Calculated properties

| crystal | space group | theory | remark | result |
|---|---|---|---|---|
| Sc3Ni6Sn5 | Immm | DFT (r2SCAN) | - | magnetic moment per formula unit 0.00 μB |
| Ca2MnGeO6 | P2_1/c | r2SCAN+U | - | total moment μ_tot 3.0 μB per formula unit |
| Co3Ni2Ag | P-3m1 | PW91 | another spin order may be lower | magnetic moment 6.22 μB/formula unit |
| Ag2PbMnCl6 | R-3 | hybrid DFT (HSE06) | another spin order may be lower | magnetic moment per formula unit 5.0 μB |
| Zr4Zn2C | Fd-3m | DFT (r2SCAN) | - | total spin moment 0.72 μB per formula unit |
| Mn2NiSb | P4/nmm | r2SCAN+rVV10 | - | magnetic moment per formula unit 1.03 μB |
| Fe6Zn | C2/m | DFT (r2SCAN) | the magnetic order is undecided | total spin moment 15.91 μB/formula unit |
| Ge4O3Se5 | P2 | DFT (r2SCAN) | - | magnetic moment 0.00 μB per formula unit |
| UCoSn5 | P4/mmm | DFT (r2SCAN) | another spin order may be lower | total spin moment per formula unit 3.59 μB |
| Ba2MgAl | Imm2 | DFT (r2SCAN) | - | magnetic moment 0.11 μB/formula unit |
| MgHgO2 | R-3m | DFT (r2SCAN) | - | net magnetic moment 0.00 μB/formula unit |
| MnSi2 | P6222 | r2SCAN+SOC | - | total moment μ_tot 1.00 μB per formula unit |
| mercuric selenide (HgSe) | R-3 | r2SCAN+rVV10 | - | net moment 0.00 μB/formula unit |
| ZrCuGe | I4/mmm | DFT (r2SCAN) | - | magnetic moment 0.00 μB/formula unit |
| AgMg2InSe4 | Cm | r2SCAN+rVV10 | - | net magnetic moment per f.u. 0.00 μ_B |
| CaIn5Pb2 | P4/mmm | DFT-PBEsol | - | net magnetic moment 0.00 μB per formula unit |